DFT results

HSE06 predicts that InTe (R3m, No. 160) has a magnetic moment of 0.00 μB/formula unit.

PBEsol+SOC predicts that quaternary Heusler CrFeCoGe (F-43m, No. 216) (remark: another spin order may be lower) has a magnetic moment of 3.0 μB/formula unit.

r2SCAN+rVV10 predicts that AgPt2IrSe6 (P-31m, No. 162) has a magnetic moment of 0.00 μB/formula unit.

r2SCAN+D4 predicts that TmNi2B2C (I4/mmm, No. 139) (remark: 4f moments left out) has a magnetic moment of 0.00 μB/formula unit.

vdW-DF-cx predicts that VAu2 (Immm) (remark: not the ground state; doubtful: it relaxed to a cell whose proportions differ from the given one's by over 8%) has a magnetic moment of 1.88 μB/formula unit.

r2SCAN gives BaMgBi2 (Imm2, No. 44) a magnetic moment of 0.00 μB/formula unit.

r2SCAN+U+rVV10 predicts that TiOBr (Pmmn, No. 59) has a magnetic moment of 0.00 μB/formula unit.

r2SCAN gives ZnBe2Se3 (P3m1, No. 156) a magnetic moment of 0.00 μB/formula unit.

r2SCAN gives Nb2Be17 (P63/mmc, No. 194) a magnetic moment of 0.00 μB/formula unit.

r2SCANh gives CaCdTi2O6 (P21/m, No. 11) a magnetic moment of 0.00 μB/formula unit.

r2SCAN gives LiVF4 (Cmmm, No. 65) (remark: another spin order may be lower) a magnetic moment of 2.00 μB/formula unit.

PBE gives L12 LaPb3 a magnetic moment of 0.00 μB/formula unit.

PBEsol gives ScTa2B4C (R-3m) a magnetic moment of 0.00 μB/formula unit.

PBEsol+SOC predicts that HoPo (I4/mmm, No. 139) has a magnetic moment of 0.00 μB/formula unit.

PBE predicts that AlCo (R-3m) (remark: another spin order may be lower) has a magnetic moment of 0.72 μB/formula unit.

r2SCAN predicts that KUOsO6 (P4/nmm, No. 129) has a magnetic moment of 0.00 μB/formula unit.

r2SCAN predicts that double perovskite Ca2FeOsO6 has a magnetic moment of 2.0 μB/formula unit.

r2SCAN+rVV10 predicts that KCuS (P63/mmc, No. 194) has a magnetic moment of 0.00 μB/formula unit.

r2SCAN+U gives Ba2GdCu3O6 (P4/mmm) a magnetic moment of 0.00 μB/formula unit.

r2SCAN gives ScTiRh5P2 (P4/mmm, No. 123) a magnetic moment of 0.00 μB/formula unit.

r2SCANh gives Ag2CdSiTeSe3 (Cm, No. 8) a magnetic moment of 0.00 μB/formula unit.

HSE06 predicts that Pt3Ni3Mg2 (Pmmm, No. 47) (remark: another spin order may be lower) has a magnetic moment of 2.70 μB/formula unit.

r2SCAN predicts that Pd5PtSnSi2 (Pm, No. 6) has a magnetic moment of 0.00 μB/formula unit.

HSEsol predicts that AuInCr4S8 (F-43m, No. 216) has a magnetic moment of 12.00 μB/formula unit.